Compound  Space group  System  Functional  Remark  Result
Ag3PSe4  Pmn21  Br on Se's site, site 2a at 0 0.81 0.07  r²SCAN with HSE06 band edges  -  unpaired electrons (charge +1) 0.00; unpaired electrons (charge 0) 1; unpaired electrons (charge -1) 0.00
MoPb2KF8  P2/m, no. 10  -  r²SCAN+U  -  energy above hull 32 meV/atom; density 5.94 g/cm³; formation energy with spin-orbit coupling -2.650 eV/atom
AgSb2F12  P-1, no. 2  -  PBEsol+D3(BJ)  doubtful: it includes the strain energy of another functional's geometry  formation energy -2.01 eV per atom
Sc2PbO2  I4/mmm, no. 139  -  DFT (r2SCAN)  -  density 6.26 g/cm³; energy above competing phases 33 meV/atom; cohesive energy 5.99 eV/atom; states at Fermi level 0.18 per eV per atom
Sn6Mn6Tm  P6/mmm, no. 191  -  DFT (r2SCAN)  4f levels left out  calculated band gap 0.00 eV
cubic HfW2(110) on cubic ScAuSn(110)  -  -  r²SCAN+rVV10 with HSE06 band edges  this method failed a lab check: a barrier's change between two metals on one substrate  electron barrier 0.33 eV; hole barrier -0.17 eV
SnBaLi2Te4  I-42m, no. 121  -  hybrid DFT (HSE06)  -  calculated least direct gap 1.22 eV; calculated band gap with spin-orbit coupling 1.21 eV; calculated least direct gap with spin-orbit coupling 1.21 eV
BaSbO3  C2/m, no. 12  -  DFT (r2SCAN)  -  gap slope with pressure -2.4 meV/GPa; calculated gap slope with log volume 0.32 eV; calculated least direct gap slope with log volume 0.00 eV; hydrostatic bulk modulus 136 GPa
SnNi3N  Pm-3m, no. 221  -3% biaxial strain in the (111) plane  LAK  -  volume 12.0 Å³ per atom
Mn2WTi  P4/mmm, no. 123  -  DFT (r2SCAN)  -  states at the Fermi level 0.23 per eV per atom
quadruple perovskite YCu3Fe4O12  Im-3  -  r²SCAN + spin-orbit coupling  -  orbital moments (spins along a, Fe) 0.014 μB
W3Te2Se2S2  P3m1  -  r²SCAN+rVV10  -  mean Bader charge (W) 1.11 e; mean Bader charge (Te) -0.31 e; mean Bader charge (Se) -0.59 e; mean Bader charge (S) -0.77 e
SnHfS2Te2  Imma, no. 74  +2.4% biaxial strain in the (001) plane  DFT (r2SCAN)  -  longest distance from Te to its first shell of neighbours 2.938 Å; strain normal to the (001) plane -2.488 %
Bi6SeO12  R-3, no. 148  electrons as charge carriers  r²SCAN + spin-orbit coupling  -  Seebeck coefficient at 300 K (doping 1e+18 per cm³) -600 μV/K; Seebeck coefficient at 300 K (doping 1e+19 per cm³) -402 μV/K; Seebeck coefficient at 300 K (doping 1e+20 per cm³) -204 μV/K; Seebeck coefficient at 300 K (doping 1e+21 per cm³) -43 μV/K
CsMnSn2Cl8  P-1  -  r²SCAN+U+rVV10 shifted to the HSE06 gap  -  refractive index at 589 nm (at 29° from b) 1.91; refractive index at 589 nm (at 38° from a) 2.03; refractive index at 589 nm (at 44° from c) 2.15
NiMg6O8(100) surface  Fm-3m, no. 225  top layer O, then Mg4O2, from the bulk band edges  hybrid DFT (HSE06)  -  surface electron affinity 3.39 eV